Q: What does r²SCAN give for monoclinic AgTeO3 (space group No. 11)?
A: The specific isochoric heat capacity cv at T = 298 K is 0.353 J/g·K.

Task: estimate the r²SCAN result for monoclinic silver(II) oxide.
Answer: average on-site force constant of Ag 222 N/m and average on-site force constant of O 167 N/m

Q: What does r²SCAN give for a neutral Rb vacancy in RbK4CuO2Se (space group P4/mmm) (36-atom cell, from the pure elements) (remark: doubtful: it includes the strain energy of another functional's geometry)?
A: The ΔEf is 1.7 eV.

Q: What does r²SCAN give for V6P2N (space group C2/m) (remark: metallic, and in good metals electrons carry most of the heat)?
A: The K/G is 1.89, the speed of longitudinal sound waves is 8.04 km s⁻¹, the transverse speed of sound is 4.48 km s⁻¹, the Debye sound velocity vD is 4.99 km s⁻¹, the Debye temperature θD is 652 K and the minimum lattice thermal conductivity κ_min is 1.8 W/m·K.

Q: What does rev-vdW-DF2 give for rhombohedral Sb2S2Se (space group No. 166)?
A: The bulk modulus K is 37 GPa.

Q: What does HSE06+D3 give for CaMgSbI (space group R-3m)?
A: The mean atomic volume is 34 Å³ per atom.

Task: estimate the r²SCAN+U result for TlNi(BO3)2 (space group R-3).
Answer: Ni spin moment magnitude (with SOC) 1.13 Bohr magnetons and net spin moment with SOC 1.00 μB per formula unit

Task: estimate the optPBE-vdW result for monoclinic potassium ruthenium oxide KRuO3 (space group No. 14) (-0.5% biaxial strain in the (001) plane).
Answer: theoretical band gap Eg 0.2 eV

Task: estimate the r²SCAN result for tetragonal Ni-Ir-Pt compound NiIr2Pt (space group No. 119).
Answer: imaginary part of the interband dielectric function at 3 eV 16 and imaginary part of the interband dielectric function at 5 eV 6.6

Q: What does r²SCAN+rVV10 with HSE06 band edges give for P6/mmm YGa2(10-11) on P63/mmc K3Bi(0001), fit 2 (remark: this method failed a lab check: a barrier's change between two metals on one substrate)?
A: The n-type barrier height is -0.139 eV.

Task: estimate the r²SCAN result for La3AgSnS7 (space group P63).
Answer: electron density-of-states effective mass 3.1 mₑ, effective density of states for electrons at T = 300 K 1.3e+20 cm^-3, ΔE to next CB 0.12 eV, hole effective mass mp* 1.4 mₑ, mh* (DOS) 2.3 mₑ and hole effective density of states (Nv) at 300 K 8.5e+19 cm^-3

Task: estimate the HSE06 result for C on Al's site next to C on Al's site in α-Al2O3 (space group R-3c).
Answer: binding energy (C_Al (q = +2) + C_Al (q = +2) -> (C_Al-C_Al) (q = +4), energy released on pairing) 0.56 eV, binding energy (C_Al (q = +1) + C_Al (q = +2) -> (C_Al-C_Al) (q = +3), energy released on pairing) 1.10 eV, binding energy (C_Al (q = +1) + C_Al (q = +1) -> (C_Al-C_Al) (q = +2), energy released on pairing) 1.45 eV and binding energy (C_Al (q = -1) + C_Al (q = -1) -> (C_Al-C_Al) (q = -2), energy released on pairing) 4.61 eV